DFT results

At the r2SCAN+rVV10 level, C8H10K2O10 (space group P21/c) shows a calculated least direct gap of 4.89 eV.
According to DFT-HSE06, VCs2I5Cl (space group Cm) has a calculated least direct gap of 0.28 eV.
According to DFT-r2SCAN, Bi3O2SeSCl (space group I4mm) has a calculated least direct gap of 0.41 eV.
At the DFT-HSE06 level, GaCo2Nb2Sb (space group I-42d) shows a calculated least direct gap of 1.26 eV, a calculated band gap with spin-orbit coupling of 1.23 eV and a calculated least direct gap with spin-orbit coupling of 1.23 eV.
According to DFT-HSE06, Ga3In2La3O12 (space group Ia-3d) has a calculated least direct gap of 4.55 eV.
At the DFT-HSE06 level, AlZnBaF7 (space group P21/c) shows a calculated least direct gap of 8.23 eV and a calculated band gap with spin-orbit coupling of 8.23 eV.
According to DFT-HSE06, δ-ZnAu2C4N4 has a calculated least direct gap of 3.71 eV, a calculated band gap with spin-orbit coupling of 3.52 eV and a calculated least direct gap with spin-orbit coupling of 3.52 eV.
At the DFT-HSE06 level, ScCuCaTe2Se (space group Cmcm) shows a calculated least direct gap of 1.35 eV, a calculated band gap with spin-orbit coupling of 0.84 eV and a calculated least direct gap with spin-orbit coupling of 1.20 eV.
According to DFT-HSE06, rhombohedral ZrCoF6 has a calculated least direct gap of 5.18 eV.
According to DFT-HSE06, Bi3LaS6 (space group P21/m) has a calculated least direct gap of 2.05 eV.
At the r2SCAN+rVV10 level, C15H22O2 (space group P21) shows a calculated least direct gap of 3.06 eV.
According to HISS, rocksalt KI (based on the r²SCAN-rVV10 crystal structure) has a calculated least direct gap of 5.43 eV. As measured, it has a band gap of 6.3 eV.
At the DFT-HSE06 level, Li2CoS2O8 (space group P21/c) shows a calculated least direct gap of 5.00 eV.
According to r2SCAN+U, Cu2CaSrF8 (space group I-4) has a calculated least direct gap of 3.44 eV.
According to DFT-HSE06, Cs7SbH2Br2 (space group Imm2) has a calculated least direct gap of 1.57 eV, a calculated band gap with spin-orbit coupling of 1.30 eV and a calculated least direct gap with spin-orbit coupling of 1.45 eV.
According to DFT-HSE06, vaterite-type YBO3 (space group C2/c) has a calculated least direct gap of 7.22 eV, a calculated band gap with spin-orbit coupling of 7.20 eV, a density of 4.53 g/cm³ and an energy above competing phases of -94 meV/atom.